Simulation summary

crystal; space group; theory; result
Sc8Si; I4/mmm; r2SCAN+SOC; unit cell volume (18 atoms) 409.4 Å³
Al2Cu; C2/m; LDA; "cell volume 165.9 Å³; number of atoms in the cell 12; volume per atom 13.83 Å³"
rubidium tellurite (Rb2TeO3); P321, trigonal; MACE-MPA-0 (machine-learned potential); "unit cell volume 293.7 Å³; number of atoms in the cell 12"
PbCoC2O6; R-3m, rhombohedral; PBEsol; unit cell volume (hexagonal axes, Z = 3) 342.7 Å³
CdNi2O4; I41/amd; r2SCAN+U; unit cell volume (28 atoms) 307.4 Å³
Nb2SbO7F; Cmmm, orthorhombic; HSE06; cell volume (22 atoms) 261.2 Å³
manganese(II) hexafluorotitanate (MnTiF6); R-3, rhombohedral; PBEsol; "volume of the conventional unit cell (hexagonal axes) 349.0 Å³; number of atoms in the cell 24"
antimony telluride iodide (SbTeI); C2/m, monoclinic; vdW-DF-cx; "volume of the conventional unit cell 412.0 Å³; number of formula units Z 4"